DFT results

Compound & Space group & Method & Remark & Result \\
\hline
Co$_2$Sr$_2$O$_5$ & Ima2 & rVV10 & - & net moment 1.15 μB/formula unit \\
Co3Au3Sn2 & R-3m & DFT (LDA) & another spin order may be lower & total spin moment 3.04 μB/formula unit \\
Ba2YCu4O8 & Cmmm & DFT-r2SCAN & - & total magnetic moment 0.00 μB per formula unit \\
Ga$_2$Zn$_2$TbSr & P-3m1 & DFT-PBEsol & another spin order may be lower & total spin moment 5.90 μB/formula unit \\
Co$_2$NaO$_4$ & Pmm2 & r2SCAN+U & - & magnetic moment 0.00 μB/formula unit \\
NaIrIn5 & P4/mmm & DFT-r2SCAN & - & total magnetic moment per formula unit 0.00 μB \\
AgCo & P4/nmm & HISS & another spin order may be lower & magnetic moment 1.97 μB/formula unit \\
In$_2$Ir$_3$Zr$_2$ & R3m & DFT-r2SCAN & - & total spin moment per formula unit 0.00 μB \\
Mn$_2$UGe$_2$ & I4/mmm & DFT-r2SCAN & other calculations of this phase find no net moment & total magnetic moment 10.20 μB/formula unit \\
Fe$_2$RbP$_2$ & I4/mmm & r2SCAN+rVV10 & - & magnetic moment per formula unit 0.00 μB \\
CrLiGe$_2$O$_6$ pyroxene & - & vdW-DF3-opt2 & in its own antiferromagnetic order & M$_{tot}$ per f.u. 0.00 μB \\
La2C2S & C2/m & DFT-PBEsol & - & total magnetic moment 0.00 μB/formula unit \\
ZnZr$_3$ & Pm-3m & DFT-r2SCAN & - & total spin moment per formula unit 0.00 μB \\
ScZrCo2 & Fm-3m & DFT-r2SCAN & doubtful & total magnetic moment 1.19 μB per formula unit \\
corundum-type cobalt sesquioxide & - & r2SCAN+U+rVV10 & - & M$_{tot}$ per f.u. 0.00 μB \\
HgAs$_2$O$_6$ & P-31m & r2SCANh & - & net moment per formula unit 0.00 μB \\